DFT results

When LaPdIrO6 (P-31c) is calculated with r²SCAN and HSE06, the frequency of the strongest IR mode is 499 cm⁻¹, the integrated intensity of the strongest infrared absorption band is 3624 km/mol, the infrared intensity sum is 7487 km/mol and the maximum polar-mode LO frequency ωLO is 684 cm⁻¹.